Within DFT (r2SCAN), Mg2Au3Al5 [Cmc2_1] is found to have a formation energy of -0.39 eV per atom.
ZrCoNi2 [P4/mmm] was studied in DFT (r2SCAN), where its Re(ε) at 633 nm equals 22 and its optical dielectric constant (imaginary part, 633 nm) equals 50.
ordered Pb2HgSe2.5Te0.5 [P-3m1] was studied in PET-OMat-S (machine-learned potential) (remark: without LO-TO splitting), where its highest-frequency Γ mode without LO–TO splitting equals 142 1/cm.
Within hybrid DFT (HSE06), Be2I3Cl [Cm] is found to have a calculated minimum direct band gap of 5.44 eV, a calculated fundamental gap including spin–orbit effects of 5.02 eV and a calculated lowest direct bandgap including spin-orbit interaction of 5.19 eV.
MnIrCoGe [F-43m] was studied in LDA (VWN), where its DOS near E_F (about ±0.2 eV) equals 0.308 states/eV per atom, its ⟨v_F⟩ equals 5.044 10⁵ m/s, its spin polarisation of the electronic states near the Fermi level equals 78.28 % and its maximum spin magnetic moment on a single atom equals 3.238 μ_B.
BaSi(AsO4)2 [C2/m] was studied in hybrid DFT (HSE06), where its calculated electronic band gap equals 5.63 eV.
HfZrTiNi3PdAs4 [Pm] was studied in DFT (r2SCAN), where its elastic stiffness C46 equals -2.9 GPa.
Ru3PdAl4 [Pmmm] was studied in DFT (r2SCAN), where its volume-normalized absorption cross section of a small nanosphere in water (400–700 nm) equals 17 μm²/μm³ and its volume-normalized absorption cross section of a small nanosphere in water (700–1350 nm) equals 9.7 μm²/μm³.
Within r2SCAN+rVV10, ReSeS [P2/m] is found to have an average distance from the Re site to its 6 nearest neighbors of 2.465 Å.
K2Pt(CN)6 [P-31m] was studied in DFT (r2SCAN), where its K/G equals 3.13, its longitudinal elastic wave velocity (v_l) equals 3.19 km/s, its transverse speed of sound equals 1.51 km/s, its average sound speed v_avg equals 1.70 km/s, its θ_D equals 183 K and its glass limit of κ_lat equals 0.45 W/(m·K).
double perovskite Cs2NaFeCl6 was studied in HSEsol (remark: the highest polar mode's), where its transverse optical phonon frequency at the Γ point equals 262 1/cm.
Within DFT (r2SCAN), the (100) surface of PrPtBi [F-43m] is found to have a surface energy σ of 0.99 J m⁻².